| compound | space group | case | method | remark | result |
|---|---|---|---|---|---|
| Mn<sub>2</sub>PtN | #59 | - | r²SCAN | - | resistivity times mean free path along worst axis 32.6 ×10⁻¹⁶ Ω m² |
| Sc<sub>2</sub>GaAlN<sub>4</sub> | #99 | - | HISS | doubtful | electron effective mass 0.32 electron masses |
| K<sub>2</sub>BaSn<sub>2</sub>S<sub>4</sub> | #12 | - | r²SCAN+rVV10 | - | hole mass (along b) 0.26 m_e; hole mass (at 3° from a) 1.5 m_e; hole mass (at 3° from the normal to the ab plane) 12 m_e |
| Pt<sub>3</sub>IrS<sub>8</sub> | #166 | - | r²SCAN+rVV10 | - | absorption of a small sphere in water (400 to 700 nm) 8.8 μm²/μm³; absorption of a small sphere in water (700 to 1350 nm) 3.9 μm²/μm³ |
| Na<sub>3</sub>PmBi<sub>2</sub>Te<sub>6</sub> | #12 | - | r²SCAN+rVV10 | 4f levels left out | energy above hull 6 meV/atom; density 5.97 g/cm³; formation energy with spin-orbit coupling -0.906 eV/atom |
| CaScAu<sub>2</sub>Ga<sub>2</sub> | #164 | 2 GPa | vdW-DF3-opt1 | - | volume 19.1 Å³ per atom |
| Cs<sub>4</sub>Rb<sub>3</sub>AgCl<sub>8</sub> | #12 | - | r²SCAN+rVV10 | - | electron density of states mass 0.46 m_e; effective density of conduction states at 300 K 7.8e+18 per cm³; distance to the next conduction band 1.01 eV; hole mass 8.0 m_e; hole density of states mass 9.5 m_e; effective density of valence states at 300 K 7.3e+20 per cm³ |
| LaTe3 | Cmcm | - | r²SCAN+rVV10 | - | states at Fermi level with spin-orbit coupling 0.20 per eV per atom |
| C<sub>14</sub>H<sub>12</sub>CdN<sub>4</sub>O<sub>2</sub>S<sub>2</sub> | #2 | - | r²SCAN+rVV10 | - | volume 11.3 Å³ per atom |
| Hg3W2O9 | P21/m | - | HSE06 | - | magnetic moment 0.00 μB per atom |
| Co8Ga | I4/mmm | - | r²SCAN | - | magnetic moment 1.55 μB per atom |
| Ni2Cu7Zn3 | I4/mmm | - | r²SCAN | - | shear modulus 55.6 GPa; Young's modulus 149 GPa; Poisson ratio 0.34; density 9.00 g/cm³; hydrostatic bulk modulus 159 GPa; universal anisotropy index 2.0 |
| SrMgO<sub>2</sub> | #152 | - | r²SCAN | - | volume 15.3 Å³ per atom |
| SrCo2As2 | I4/mmm | - | r²SCAN | - | field gradient Vzz (Sr) -2.16 ×10²¹ V/m²; field gradient's asymmetry (Sr) 0.54; quadrupole coupling size (Sr) 15.9 MHz; highest NQR line (Sr) 2.59 MHz; field gradient Vzz (Co) 1.51 ×10²¹ V/m²; field gradient's asymmetry (Co) 0.87 |
| ZnRhF<sub>5</sub> | #15 | Zn-on-Rh antisite defect (Zn<sub>Rh</sub>) | r²SCAN with HSE06 band edges | further charges may be stable | emission width at 300 K (electron capture at charge 0) 0.59 eV |
| scheelite-type LuVO4 | I41/a | V on Lu's site | r²SCAN with HSE06 band edges | further charges may be stable | transition level above valence band (+2/+1) 1.46 eV; transition level below conduction band (+2/+1) 2.72 eV; transition level above valence band (+1/0) 2.03 eV; transition level below conduction band (+1/0) 2.15 eV; transition level above valence band (0/-1) 3.28 eV; transition level below conduction band (0/-1) 0.90 eV |